Computed values

Crystal	Space group	Functional	Result
Cs1 K2 Sb1	Fm-3m	r2SCAN	magnetic moment 0.00 Bohr magnetons per atom
Ag1 Mg2 Rh1	P4/mmm	r2SCAN	ε″ (interband, 3 eV) 9.4; ε″ (interband, 5 eV) 3.0
As2 O6 Tl1	P-31m	r2SCAN	ε(0) 13.3
MoC	P42mc	r2SCAN	bulk modulus B_0 367 GPa